When hexagonal GdPt2Sn (P6_3/mmc, hexagonal) is calculated with r²SCAN, the unit cell volume (Z = 2) is 163.8 Å³.

We ran HSE on Rb2LiAlF6 (P-3m1) and found that its volume of the unit cell (10 atoms) is 152.1 Å³ and its volume per atom is 15.21 Å³.

When orthorhombic MoIr2 (Pnma, orthorhombic) is calculated with r²SCAN, the unit-cell volume is 174.4 Å³, the number of formula units Z is 4 and the volume per atom is 14.53 Å³.

We ran r²SCAN+rVV10 on cubic Cs2WO4 (Fd-3m, cubic) and found that its unit cell volume (56 atoms) is 1235 Å³.

When CaRhSiN (P4/nmm) is calculated with r²SCAN, the volume of the conventional unit cell (8 atoms) is 125.1 Å³.

When Ca6Cu14MgZn2Ag (R3m) is calculated with r²SCAN, the unit cell volume (hexagonal axes, Z = 3) is 1204 Å³ and the volume per atom is 16.73 Å³.

When cubic AlP is calculated with r²SCAN, the unit cell volume (8 atoms) is 163.9 Å³.

We ran MACE-MPA-0 (machine-learned potential) on tetragonal Ca2SbTaO6 (I4/m, tetragonal) and found that its volume of the unit cell (20 atoms) is 279.8 Å³.

When B1 ZrC is calculated with GGA-PBEsol, the unit cell volume (8 atoms) is 101.8 Å³.

When monoclinic Cd3Zn2Se4Te (Cm, monoclinic) is calculated with Stillinger-Weber (force field), the unit cell volume is 535.5 Å³, the number of formula units Z is 2 and the volume per atom is 26.77 Å³.

When 2H-GaAs is calculated with PET-OMat-S+D3(BJ) (machine-learned potential), the unit-cell volume (4 atoms) is 91.82 Å³ and the volume per atom is 22.96 Å³.

When pyrochlore Lu2Zr2O7 (Fd-3m, cubic) is calculated with SevenNet-0 (machine-learned potential), the volume of the conventional unit cell (88 atoms) is 1144 Å³ and the volume per atom is 13.00 Å³.

We ran SevenNet-0 (machine-learned potential) on cubic ScCu3 (Fm-3m, cubic) and found that its unit cell volume (16 atoms) is 227.9 Å³ and its volume per atom is 14.24 Å³.

When LaAuCuGa2 (P4/nmm) is calculated with r²SCAN+rVV10, the unit cell volume is 191.7 Å³ and the number of formula units Z is 2.

We ran r²SCAN on cubic UCo2Sn (Fm-3m, cubic) and found that its conventional cell volume (16 atoms) is 272.8 Å³.

When orthorhombic Sc2S3 (Fddd, orthorhombic) is calculated with r²SCAN, the cell volume V (80 atoms) is 1708 Å³.

When Ti3Fe9Ge4 (Pm-3m) is calculated with r²SCAN, the cell volume V (16 atoms) is 197.6 Å³.

We ran GGA-PBEsol on trigonal Sc3PtZn2 (P-3m1, trigonal) and found that its unit-cell volume is 105.9 Å³, its number of atoms in the cell is 6 and its volume per atom is 17.64 Å³.

We ran HSEsol on full-Heusler Ni2HfSn (Fm-3m, cubic) and found that its volume of the conventional unit cell (16 atoms) is 235.0 Å³.

We ran r²SCAN+rVV10 on orthorhombic K2Ba3Br8 (Cmmm, orthorhombic) and found that its volume of the unit cell (Z = 2) is 970.8 Å³.

We ran r²SCAN on AlB2-type CaSi2 (P6/mmm, hexagonal) and found that its cell volume V (Z = 1) is 61.08 Å³.

We ran HISS on cubic TaAlCu4 (F-43m, cubic) and found that its unit cell volume (24 atoms) is 318.6 Å³ and its volume per atom is 13.27 Å³.

When Cu2BeHfTe4 (P-42m) is calculated with r²SCAN, the unit cell volume (8 atoms) is 213.4 Å³.

We ran r²SCAN on monoclinic Tb3CoNi (C2/m, monoclinic) and found that its unit cell volume (Z = 4) is 448.6 Å³.